Simulation summary

According to r2SCAN meta-GGA, the 99Ru Mössbauer spectrum of RuSe2 in Pnnm has a Ru isomer shift relative to Ru metal of -0.52 mm/s, a quadrupolar coupling constant at the Ru nucleus of 0.36 mm/s, a zz component of the Ru electric-field-gradient tensor in its principal axis system of 4.62 ×10²¹ V/m² and an electric field gradient asymmetry η at the ruthenium nucleus of 0.97. At the r2SCAN meta-GGA level, recoil-free γ-ray resonance absorption by ruthenium-99 in Ac1 Ge1 O6 Ru1 in P-31c, no. 163 shows a Ru isomer shift relative to Ru metal of 0.06 mm/s, a quadrupolar coupling constant at the Ru nucleus of 0.20 mm/s, a zz component of the Ru electric-field-gradient tensor in its principal axis system of 2.55 ×10²¹ V/m² and an electric field gradient asymmetry η at the ruthenium nucleus of 0.14. At the r2SCAN+rVV10 level, recoil-free γ-ray resonance absorption by ruthenium-99 in thallium ruthenium chloride Tl2RuCl6 in I4/mmm, no. 139 shows a Ru isomer shift relative to Ru metal of -0.37 mm/s, a quadrupolar coupling constant at the Ru nucleus of 1.48 mm/s, a zz component of the Ru electric-field-gradient tensor in its principal axis system of 19.2 ×10²¹ V/m² and an electric field gradient asymmetry η at the ruthenium nucleus of 0.00. At the r2SCAN meta-GGA level, recoil-free γ-ray resonance absorption by ruthenium-99 in V5WRu2 intermetallic in I4/mmm, no. 139 shows a Ru isomer shift relative to Ru metal of 0.10 mm/s, a quadrupolar coupling constant at the Ru nucleus of -0.31 mm/s, a zz component of the Ru electric-field-gradient tensor in its principal axis system of -4.03 ×10²¹ V/m² and an electric field gradient asymmetry η at the ruthenium nucleus of 0.00. At the r2SCAN meta-GGA level, recoil-free γ-ray resonance absorption by ruthenium-99 in VRuRh intermetallic in P63/mmc, no. 194 shows a Ru isomer shift relative to Ru metal of -0.05 mm/s, a quadrupolar coupling constant at the Ru nucleus of 0.08 mm/s, a zz component of the Ru electric-field-gradient tensor in its principal axis system of 1.03 ×10²¹ V/m² and an electric field gradient asymmetry η at the ruthenium nucleus of 0.00. At the r2SCAN meta-GGA level, recoil-free γ-ray resonance absorption by ruthenium-99 in barium aluminum ruthenium oxide Ba2AlRuO6 in R-3m, no. 166 shows a Ru isomer shift relative to Ru metal of 0.00 mm/s, a quadrupolar coupling constant at the Ru nucleus of 0.00 mm/s, a zz component of the Ru electric-field-gradient tensor in its principal axis system of 0.061 ×10²¹ V/m² and an electric field gradient asymmetry η at the ruthenium nucleus of 0.00. According to r2SCAN meta-GGA, the 99Ru Mössbauer spectrum of Y2RuAg in P4/mmm has a Ru isomer shift relative to Ru metal of -0.07 mm/s, a quadrupolar coupling constant at the Ru nucleus of 0.34 mm/s, a zz component of the Ru electric-field-gradient tensor in its principal axis system of 4.36 ×10²¹ V/m² and an electric field gradient asymmetry η at the ruthenium nucleus of 0.00. According to r2SCAN meta-GGA, recoil-free γ-ray resonance absorption by ruthenium-99 in strontium ruthenium oxide Sr3RuO6 in P21/c, no. 14 has a Ru isomer shift relative to Ru metal of 0.32 mm/s, a quadrupolar coupling constant at the Ru nucleus of -0.76 mm/s, a zz component of the Ru electric-field-gradient tensor in its principal axis system of -9.79 ×10²¹ V/m² and an electric field gradient asymmetry η at the ruthenium nucleus of 0.07. At the r2SCAN meta-GGA level, recoil-free γ-ray resonance absorption by ruthenium-99 in GdRuGa3 intermetallic in Pm-3m, no. 221 shows a Ru isomer shift relative to Ru metal of -0.42 mm/s, a quadrupolar coupling constant at the Ru nucleus of 0.21 mm/s and a zz component of the Ru electric-field-gradient tensor in its principal axis system of 2.74 ×10²¹ V/m². According to r2SCAN meta-GGA, recoil-free γ-ray resonance absorption by ruthenium-99 in Sc4RuZn3 intermetallic in P4/mmm, no. 123 has a Ru isomer shift relative to Ru metal of -0.04 mm/s, a quadrupolar coupling constant at the Ru nucleus of 0.42 mm/s, a zz component of the Ru electric-field-gradient tensor in its principal axis system of 5.39 ×10²¹ V/m² and an electric field gradient asymmetry η at the ruthenium nucleus of 0.00. At the r2SCAN meta-GGA level, the 99Ru Mössbauer spectrum of RuCu2Zn8 in C2/m shows a Ru isomer shift relative to Ru metal of -0.60 mm/s, a quadrupolar coupling constant at the Ru nucleus of 0.48 mm/s, a zz component of the Ru electric-field-gradient tensor in its principal axis system of 6.13 ×10²¹ V/m² and an electric field gradient asymmetry η at the ruthenium nucleus of 0.55. According to r2SCAN meta-GGA, recoil-free γ-ray resonance absorption by ruthenium-99 in zinc indium ruthenium oxide Zn2InRuO6 in C2/c, no. 15 has a Ru isomer shift relative to Ru metal of 0.02 mm/s, a quadrupolar coupling constant at the Ru nucleus of -0.48 mm/s, a zz component of the Ru electric-field-gradient tensor in its principal axis system of -6.16 ×10²¹ V/m² and an electric field gradient asymmetry η at the ruthenium nucleus of 0.26. According to r2SCAN meta-GGA, recoil-free γ-ray resonance absorption by ruthenium-99 in iron ruthenium aluminum silicide FeRuAlSi in F-43m, no. 216 has a Ru isomer shift relative to Ru metal of -0.28 mm/s, a quadrupolar coupling constant at the Ru nucleus of -0.02 mm/s, a zz component of the Ru electric-field-gradient tensor in its principal axis system of -0.31 ×10²¹ V/m² and an electric field gradient asymmetry η at the ruthenium nucleus of 0.00. According to r2SCAN meta-GGA, recoil-free γ-ray resonance absorption by ruthenium-99 in Hf2TcRu intermetallic in Fm-3m, no. 225 has a Ru isomer shift relative to Ru metal of -0.06 mm/s and a quadrupolar coupling constant at the Ru nucleus of 0.00 mm/s. According to r2SCAN meta-GGA, recoil-free γ-ray resonance absorption by ruthenium-99 in C1 P2 Ru2 Y2 in C2/m, no. 12 has a Ru isomer shift relative to Ru metal of -0.19 mm/s, a quadrupolar coupling constant at the Ru nucleus of -0.27 mm/s, a zz component of the Ru electric-field-gradient tensor in its principal axis system of -3.45 ×10²¹ V/m² and an electric field gradient asymmetry η at the ruthenium nucleus of 0.38. At the r2SCAN meta-GGA level, the 99Ru Mössbauer spectrum of TaVCrRu in P4mm shows a Ru isomer shift relative to Ru metal of 0.06 mm/s, a quadrupolar coupling constant at the Ru nucleus of -0.12 mm/s, a zz component of the Ru electric-field-gradient tensor in its principal axis system of -1.59 ×10²¹ V/m² and an electric field gradient asymmetry η at the ruthenium nucleus of 0.00.